Calculated properties

When orthorhombic Co4 P4 Sc3 [Immm] is calculated with r²SCAN, the electrons per atom (filled shells, Sc 3d) is 2.1, the band centre from the Fermi level (filled shells, Sc 3d) is -2.90 eV, the electrons per atom (filled shells, Co 3d) is 8.0, the band centre from the Fermi level (filled shells, Co 3d) is -2.01 eV, the electrons per atom (filled shells, P 3p) is 3.8 and the band centre from the Fermi level (filled shells, P 3p) is -4.74 eV.
When delafossite LuAgO₂ is calculated with r²SCAN, the electrons per atom (filled shells, O 2p) is 5.0 and the band centre from the valence band top (filled shells, O 2p) is -2.81 eV.
We ran r²SCAN on orthorhombic La6 Ni2 Pd1 [Immm] and found that its electrons per atom (filled shells, Pd 4d) is 9.2 and its band centre from the Fermi level (filled shells, Pd 4d) is -3.13 eV.
We ran r²SCAN on rhombohedral Ru2 Sc4 Zn1 [R3̄m] and found that its electrons per atom (filled shells, Sc 3d) is 1.9, its band centre from the Fermi level (filled shells, Sc 3d) is -1.74 eV, its electrons per atom (filled shells, Ru 4d) is 7.7, its band centre from the Fermi level (filled shells, Ru 4d) is -2.00 eV, its electrons per atom (filled shells, Zn 3d) is 9.9 and its band centre from the Fermi level (filled shells, Zn 3d) is -7.45 eV.
When tetragonal Bi2 Br1 O4 Y1 [P4/mmm] is calculated with r²SCAN, the electrons per atom (filled shells, Y 4d) is 1.1, the band centre from the valence band top (filled shells, Y 4d) is -3.00 eV, the electrons per atom (filled shells, Bi 6s) is 1.7, the band centre from the valence band top (filled shells, Bi 6s) is -8.32 eV, the electrons per atom (filled shells, Bi 6p) is 1.4 and the band centre from the valence band top (filled shells, Bi 6p) is -3.49 eV.
When monoclinic C₁₆H₁₄ [P2₁] is calculated with r²SCAN+rVV10, the electrons per atom (filled shells, C 2p) is 3.1, the band centre from the valence band top (filled shells, C 2p) is -4.91 eV, the electrons per atom (filled shells, H 1s) is 0.7 and the band centre from the valence band top (filled shells, H 1s) is -5.70 eV.
We ran r²SCAN on tetragonal Be1 Ge1 O4 Sr1 [I4̄] and found that its electrons per atom (filled shells, Ge 4s) is 0.6, its band centre from the valence band top (filled shells, Ge 4s) is -6.54 eV, its electrons per atom (filled shells, Ge 4p) is 1.0, its band centre from the valence band top (filled shells, Ge 4p) is -3.44 eV, its electrons per atom (filled shells, O 2p) is 5.1 and its band centre from the valence band top (filled shells, O 2p) is -1.67 eV.
When tetragonal Mg1 S5 Y4 [I4/m] is calculated with r²SCAN, the electrons per atom (filled shells, Y 4d) is 2.2, the electrons per atom (filled shells, S 3p) is 4.8 and the band centre from the Fermi level (filled shells, S 3p) is -5.52 eV.
We ran r²SCAN+U on Na2CoCl6 [P21/c] and found that its electrons per atom (filled shells, Co 3d) is 7.2, its band centre from the valence band top (filled shells, Co 3d) is -3.41 eV, its electrons per atom (filled shells, Cl 3p) is 5.5 and its band centre from the valence band top (filled shells, Cl 3p) is -1.50 eV.
We ran r²SCAN on tetragonal Cr1 Ni1 Rh2 [P4/mmm] and found that its electrons per atom (filled shells, Cr 3d) is 4.9, its band centre from the Fermi level (filled shells, Cr 3d) is -2.43 eV, its electrons per atom (filled shells, Ni 3d) is 8.7, its band centre from the Fermi level (filled shells, Ni 3d) is -2.29 eV, its electrons per atom (filled shells, Rh 4d) is 8.3 and its band centre from the Fermi level (filled shells, Rh 4d) is -3.05 eV.
When monoclinic Au7 Bi2 Ga2 Mg1 [C2/m] is calculated with r²SCAN, the electrons per atom (filled shells, Au 5d) is 9.7, the band centre from the Fermi level (filled shells, Au 5d) is -4.83 eV, the electrons per atom (filled shells, Ga 4s) is 1.5, the band centre from the Fermi level (filled shells, Ga 4s) is -6.32 eV, the electrons per atom (filled shells, Ga 4p) is 2.2 and the band centre from the Fermi level (filled shells, Ga 4p) is -3.49 eV.
When orthorhombic B3 Ni1 Ta1 [Cmcm] is calculated with r²SCAN, the electrons per atom (filled shells, Ta 5d) is 3.9, the band centre from the Fermi level (filled shells, Ta 5d) is -4.94 eV, the electrons per atom (filled shells, Ni 3d) is 8.7, the band centre from the Fermi level (filled shells, Ni 3d) is -2.66 eV, the electrons per atom (filled shells, B 2p) is 2.6 and the band centre from the Fermi level (filled shells, B 2p) is -6.08 eV.